DFT results

MACE-MPA-0 (machine-learned potential) run on NaAuO2 in No. 164 finished: volume of the unit cell = 54.33 Å³, number of atoms in the cell = 4
DFT (r2SCAN) run on CaIn2O4 in No. 227 finished: volume of the conventional unit cell = 799.1 Å³, number of atoms in the cell = 56
WC run on In3GaAs2Sb2 in Amm2 finished: unit cell volume = 477.0 Å³, number of formula units Z = 2, volume per atom = 29.81 Å³
DFT (LDA) run on CdZnSeTe in No. 156 finished: unit cell volume = 109.7 Å³, number of atoms in the cell = 4, volume per atom = 27.42 Å³
PBEsol+D3(BJ) run on Mg5CdS3Se3 in Pmm2 finished: unit cell volume = 222.2 Å³, number of atoms in the cell = 12
PET-MAD-S 1.6 (machine-learned potential) run on TaNb7N8 in No. 42 finished: unit cell volume (64 atoms) = 699.6 Å³, volume per atom = 10.93 Å³
DFT (LDA) run on SrCuO2 in No. 63 finished: unit cell volume (Z = 4) = 218.3 Å³, volume per atom = 13.65 Å³
r2SCAN+rVV10 run on La2Co2S5 in R-3m finished: unit-cell volume (hexagonal axes) = 666.1 Å³, number of formula units Z = 3